Calculations on NiPt₁₂Zn₃ (space group No. 123) with r2SCAN meta-GGA yield a calculated band gap including spin-orbit coupling of 0.00 eV.
Calculations on SrCaIrZn (space group No. 160) with r2SCAN+rVV10 yield a calculated band gap including spin-orbit coupling of 0.00 eV.
With r2SCAN meta-GGA, we obtain for Ba₂Sr₆Ir (space group No. 225) a calculated band gap including spin-orbit coupling of 0.00 eV.
With r2SCAN meta-GGA, we obtain for Sr₁₄Al₈Bi₃ (space group No. 148) a calculated band gap including spin-orbit coupling of 0.00 eV.
With r2SCAN meta-GGA, we obtain for Ta₃W₃B₄ (space group No. 38) a calculated band gap including spin-orbit coupling of 0.00 eV.
Calculations on NaTl₃In₄I₈ (space group No. 166) with r2SCAN+rVV10 yield a calculated band gap including spin-orbit coupling of 1.44 eV.
With r2SCAN meta-GGA, we obtain for HfCoBC (space group No. 129) a calculated band gap including spin-orbit coupling of 0.00 eV.
With HSE06 hybrid DFT, we obtain for Sr₂IrP (space group No. 11) a calculated band gap including spin-orbit coupling of 0.00 eV.
With HSE06 hybrid DFT, we obtain for a randomly mixed alloy of Cu₁.₅Au₀.₅O (space group No. 224) a calculated band gap including spin-orbit coupling of 1.57 eV, a calculated band gap bowing parameter of 0.57 eV and a SOC-corrected bandgap bowing parameter of 0.45 eV.
Calculations on Mg11RuW12O48 (space group P2) with r2SCANh yield a calculated band gap including spin-orbit coupling of 1.92 eV, a D_calc of 7.00 g/cm^3 and a ΔE vs. competing phases of 32 meV atom⁻¹.
Calculations on a randomly mixed alloy of CuAl₀.₆₂₅In₀.₃₇₅S₂ (space group No. 122) with HSE06 hybrid DFT yield a calculated band gap including spin-orbit coupling of 2.15 eV and a calculated band gap bowing parameter of 1.10 eV.
With HSE06 hybrid DFT, we obtain for NaLi₆Pb₈Cl₂₄ (space group No. 5) a calculated band gap including spin-orbit coupling of 1.57 eV, a D_calc of 3.79 g/cm^3 and a ΔE vs. competing phases of 47 meV atom⁻¹.
Calculations on a randomly mixed alloy of Ba₀.₆₂₅Sr₀.₃₇₅Cu₂O₂ (space group No. 141) with HSE06 hybrid DFT yield a calculated band gap including spin-orbit coupling of 2.75 eV.
With r2SCAN meta-GGA, we obtain for ScPtZn₁₁ (space group No. 12) a calculated band gap including spin-orbit coupling of 0.00 eV.
With HSE06 hybrid DFT, we obtain for Cr₂₂VReO₇₂ (space group No. 6) a calculated band gap including spin-orbit coupling of 2.01 eV.
Calculations on Li₅Sc₄MoIr₄AuSn₅ (space group No. 82) with r2SCANh yield a calculated band gap including spin-orbit coupling of 1.20 eV, a D_calc of 9.41 g/cm^3 and a ΔE vs. competing phases of -32 meV atom⁻¹.